Computed values

crystal	space group	case	functional	result	lab value
Rb2Na2BaP2	R-3m	-	r²SCAN+rVV10	calculated Kane energy at the minimum direct band gap 3.07 eV	-
Re2P	Pnma	-	r²SCAN	ΔE_f -0.31 eV per atom	-
zinc-blende GaP	F-43m	-3% biaxial strain in the (111) plane	PBE+D4	relative permittivity ε_r (electronic contribution, averaged over directions) 10.13; directionally averaged long-wavelength refractive index 3.183	unstrained GaP (F-43m): refractive index 3.45 (at 560 nm); unstrained GaP (cubic, F-43m): electronic permittivity 9
orthorhombic ordered InSe₀.₅S₀.₅	Pmn2₁, orthorhombic	-	LDA	harmonic mean of the directional hole effective masses 0.261 m0	-